DFT results

At the DFT (r2SCAN) level, ReIr7 (space group Fm-3m) shows a formation energy per atom of -0.06 eV atom⁻¹. At the DFT (r2SCAN) level, Sc2Pd5Ga (space group Pbam, no. 55) shows a formation energy per atom of -0.89 eV atom⁻¹. According to r2SCAN+rVV10, Rb3PbPu3S8 (space group R-3m) has a formation energy per atom of -1.65 eV atom⁻¹. At the AM05 level, BaLa2Cu (space group P4mm, no. 99) shows a formation energy per atom of 0.05 eV atom⁻¹.